DFT results

crystal & symmetry & case & method & remark & result \\
\hline
Bi2Al4O9 & Pbam & bismuth on the aluminum site, 4e site (0, 0, 0.26) & r2SCAN with HSE06 band edges & further charges may be stable & transition level ε(0/-) measured from the VBM 3.35 eV; transition level ε(0/-) measured down from the CBM 0.74 eV \\
Cd2Sn2AsP3 & C2 & O on As's site & r2SCAN+rVV10 with HSE06 band edges & further charges may be stable & transition level ε(+/-) measured from the VBM 0.76 eV; transition level ε(+/-) measured down from the CBM 0.21 eV \\